DFT results

At the r²SCAN level, barium indium oxide (Ba2In2O5) (Pmm2) (temp. 300 K) shows a lattice thermal conductivity (a) of 3.1 W/(m K), a lattice thermal conductivity (b) of 2.4 W/(m K) and a lattice thermal conductivity (c) of 2.1 W/(m K). According to r²SCAN, Sn2Pd2NbSc (Pmn21) (temp. 600 K) has a lattice thermal conductivity of 5.0 W/(m K), an isotopically pure lattice thermal conductivity of 5.1 W/(m K), a lattice thermal conductivity in 100 nm grains of 3.2 W/(m K), a lattice thermal diffusivity of 2.5 mm²/s, an isochoric heat capacity of 1.98 MJ/(m³ K) and a heat capacity weighted anharmonic linewidth percent of frequency of 1.2. According to r²SCAN, Al2CTe (I-42d) (at 300 K) has a lattice thermal conductivity (a) of 20 W/(m K), a lattice thermal conductivity (b) of 20 W/(m K) and a lattice thermal conductivity (c) of 23 W/(m K). According to r²SCAN, HfZn2O4 (C2/m) (temp. 300 K) has a lattice thermal conductivity (a) of 8.4 W/(m K), a lattice thermal conductivity (b) of 17 W/(m K) and a lattice thermal conductivity (c) of 12 W/(m K).